Calculated properties

Calculations on tungsten sulfide (W2S5) in Amm2, no. 38 with r2SCAN+rVV10 yield a cell volume V (Z = 12) of 1697 Å³.

Calculations on InB2N2P in P3m1, no. 156 with rev-vdW-DF2 yield a unit cell volume (Z = 1) of 61.74 Å³ and a volume per atom of 10.29 Å³.

With PET-MAD-S 1.6 (machine-learned potential), we obtain for orthorhombic perovskite strontium zirconium oxide in Pnma, no. 62 a cell volume V (Z = 4) of 277.2 Å³ and a volume per atom of 13.86 Å³.

With MACE-MPA-0+D3(BJ) (machine-learned potential), we obtain for B20 RuGe a volume of the conventional unit cell (8 atoms) of 113.3 Å³.